DFT results

r2SCAN meta-GGA predicts that K₂CdGeS₄ in C2, monoclinic has a unit-cell volume of 447.0 Å³ and a number of atoms in the cell of 16.

r²SCAN+rVV10 predicts that Li2SnGeS4 in I-42m has a conventional cell volume (16 atoms) of 321.3 Å³.

HSE06 hybrid DFT gives BaTiIrGa in F-43m, cubic a volume of the unit cell of 307.3 Å³, a number of formula units Z of 4 and a volume per atom of 19.21 Å³.

MACE-MPA-0 (machine-learned potential) gives BaSrHf₂S₆ in P-6m2, hexagonal a cell volume of 256.1 Å³ and a number of atoms in the cell of 10.

r²SCAN+rVV10 gives RbCrRe₂As₃ in P2₁/m, monoclinic a cell volume of 322.3 Å³ and a number of atoms in the cell of 14.

rVV10 gives SnAs (tin arsenide) in R3m, rhombohedral a unit cell volume (hexagonal axes, Z = 6) of 363.1 Å³.

DFT (PBEsol) predicts that K₂TeI₂Br₂ in Amm2, orthorhombic has a volume of the unit cell (Z = 4) of 1103 Å³.

DFT (PBE) gives Nb₃Si in I-4, tetragonal a conventional cell volume of 547.0 Å³ and a number of formula units Z of 8.

r2SCAN meta-GGA predicts that La6Mg23Ge in Fm-3m has a unit-cell volume (120 atoms) of 3158 Å³.

r2SCAN meta-GGA gives Ag₃TaS₄ in I-42m, tetragonal a unit-cell volume (16 atoms) of 376.5 Å³ and a volume per atom of 23.53 Å³.

PET-OMAD-S+D3(BJ) (machine-learned potential) predicts that BaSrCa₂S₄ in Cmmm, orthorhombic has a conventional cell volume (16 atoms) of 402.4 Å³ and a volume per atom of 25.15 Å³.

r2SCAN meta-GGA gives Pb₆CdS₇ in I4/mmm, tetragonal a unit-cell volume (Z = 2) of 729.2 Å³.

DFT (PBEsol) gives LiPdGa₂ in Fm-3m, cubic a volume of the unit cell of 224.5 Å³ and a number of atoms in the cell of 16.

DFT (PBEsol) predicts that rock-salt LaP in Fm-3m has a unit cell volume of 214.0 Å³, a number of atoms in the cell of 8 and a volume per atom of 26.75 Å³.

DFT (PBE) gives w-indium nitride a volume of the unit cell of 63.86 Å³ and a number of formula units Z of 2.

DFT (PBE) predicts that Sb2TaReO8 in I-4 has a unit cell volume (Z = 2) of 317.4 Å³ and a volume per atom of 13.22 Å³.